Simulation summary

alpha-Co2SiO4
functional: rVV10
Co spin magnetic moment ms: 2.44 μB
experiment: ordered moment 3.86 μB (olivine, single crystal, for Co, 2.5 K, Co1 site (0,0,0), total moment, single-crystal neutron diffraction)